Computed values

Na3Sb3O6(AsO4)2 [P2_1/c] by r²SCAN → n(As 4p) per atom summed over filled states 1.2, arsenic 4p band centre (filled states only, valence band top at zero) -4.72 eV, n(O 2p) per atom summed over filled states 5.0, oxygen 2p band centre (filled states only, valence band top at zero) -2.25 eV
γ′-TaCo3 by r²SCAN → largest atomic magnetic moment 0.84 Bohr magnetons, saturation magnetic polarisation Js 0.45 T, unsigned degree of spin polarisation at EF 92 %, energy by which FM order is favored over the best competing order 25 meV per magnetic atom
Y3Rh7As4 [C2/m] by r²SCAN → N(EF) 0.59 per eV per atom
KHg2(SO3)Cl3 [Cmc2_1] by r2SCAN+rVV10 and r2SCAN → wavenumber of the most intense infrared band 1117 cm⁻¹, intensity of the strongest IR band 743 km/mol, summed IR intensity ΣI_IR 3212 km/mol, frequency of the highest polar LO mode 1221 cm⁻¹